Computed values

| Formula | Symmetry | Theory | E_hull [meV per atom] | Cohesion energy [eV per atom] | N(E_F) [per eV per atom] | Unrenormalised electronic heat capacity coefficient [mJ/(mol K²)] | Mass density [g/cm3] | E_form (SOC) [eV per atom] |
|---|---|---|---|---|---|---|---|---|
| AgHfY2 | P4/mmm | r2SCAN | 120 | 4.41 | 0.91 | 8.60 | 7.64 | -0.049 |